First-principles data

Ti4N [Pm-3m] / r2SCAN / E above hull 58 meV atom⁻¹ / cohesive energy of the solid 5.52 eV/atom / DOS(EF) 0.64 per eV per atom / unrenormalised electronic heat capacity coefficient 7.55 mJ/(mol K²) / mass density 4.75 g/cm^3
NbRu2Zn [P4/mmm] / r2SCAN / E above hull 48 meV atom⁻¹ / cohesive energy of the solid 5.40 eV/atom / DOS(EF) 0.53 per eV per atom / unrenormalised electronic heat capacity coefficient 4.96 mJ/(mol K²) / mass density 10.36 g/cm^3
GaHfS [P4/nmm] / r2SCAN / E above hull 30 meV atom⁻¹ / cohesive energy of the solid 5.19 eV/atom / DOS(EF) 0.36 per eV per atom / unrenormalised electronic heat capacity coefficient 2.52 mJ/(mol K²) / mass density 8.93 g/cm^3 / formation energy with SOC -1.130 eV/atom
Sr2Zn4In3Al [P-4m2] / r2SCAN / E above hull 60 meV atom⁻¹ / cohesive energy of the solid 2.37 eV/atom / DOS(EF) 0.37 per eV per atom / unrenormalised electronic heat capacity coefficient 8.6 mJ/(mol K²) / mass density 5.83 g/cm^3
Mg3Sn7 [C2/m] / r2SCAN / E above hull 180 meV atom⁻¹ / cohesive energy of the solid 2.73 eV/atom / DOS(EF) 0.46 per eV per atom / unrenormalised electronic heat capacity coefficient 10.9 mJ/(mol K²) / mass density 5.97 g/cm^3 / formation energy with SOC 0.066 eV/atom
Ru3IrO8 [Immm] / r2SCAN / E above hull 0.0 meV atom⁻¹ / cohesive energy of the solid 5.20 eV/atom / DOS(EF) 0.39 per eV per atom / unrenormalised electronic heat capacity coefficient 11.0 mJ/(mol K²) / mass density 8.22 g/cm^3 / formation energy with SOC -1.149 eV/atom
NbPd15Sn4 [P4/mmm] / r2SCAN / E above hull 0.0 meV atom⁻¹ / cohesive energy of the solid 4.54 eV/atom / DOS(EF) 0.16 per eV per atom / unrenormalised electronic heat capacity coefficient 7.4 mJ/(mol K²) / mass density 11.32 g/cm^3 / formation energy with SOC -0.485 eV/atom
Mg2SnBi [P1] / r2SCAN+rVV10 / E above hull 93 meV atom⁻¹ / cohesive energy of the solid 2.56 eV/atom / DOS(EF) 0.05 per eV per atom / unrenormalised electronic heat capacity coefficient 0.48 mJ/(mol K²) / mass density 5.48 g/cm^3 / formation energy with SOC -0.138 eV/atom